La2FeIn8 (space group P4/mmm) was studied in r2SCAN, where its shear modulus equals 33.3 GPa, its Young's modulus equals 83.8 GPa, its Poisson ratio equals 0.26, its density equals 7.45 g/cm³, its hydrostatic bulk modulus equals 57.7 GPa and its universal anisotropy index equals 0.03.
Within r2SCAN+rVV10, Ba2Ac2S5 (space group Cmce) is found to have an electron mass (along c) of 0.56 m_e, an electron mass (along b) of 0.73 m_e and an electron mass (along a) of 3.7 m_e.
KY2CuS4 (space group Cmcm) (at T = 300 K) was studied in r2SCAN, where its lattice thermal conductivity equals 3.2 W/(m K), its isotopically pure lattice thermal conductivity equals 3.2 W/(m K), its lattice thermal conductivity in 100 nm grains equals 2.2 W/(m K), its lattice thermal diffusivity equals 1.9 mm²/s, its isochoric heat capacity equals 1.69 MJ/(m³ K) and its heat capacity weighted anharmonic linewidth percent of frequency equals 2.1.
Within r2SCAN+rVV10, CaYSb (space group I4/mmm) is found to have a field gradient Vzz (Sb) of -1.44 ×10²¹ V/m², a field gradient's asymmetry (Sb) of 0.00, a quadrupole coupling size (Sb) of 18.9 MHz and a highest NQR line (Sb) of 5.67 MHz.
Within r2SCAN+D3(BJ), BaGaGeH(11-20) surface (space group P3m1) (10.8 Å thick) is found to have a surface electron affinity of 3.0 eV.
Within r2SCAN, PdRuO4 (space group Cmmm) is found to have a reflectance (450 nm) of 49 %, a reflectance (550 nm) of 45 %, a reflectance (633 nm) of 38 % and a reflectance (650 nm) of 38 %.
ZnInVF6 (space group C2) was studied in r2SCAN+U and HSE06, where its highest polar longitudinal frequency equals 581 cm-1.
Within r2SCAN+rVV10, LaSeF(10-12) with a PbF2(111) overlayer, coincidence cell 2 is found to have a work of separation of 0.987 J/m², a shortest distance across of 2.29 Å and an interface dipole of -0.270 eV.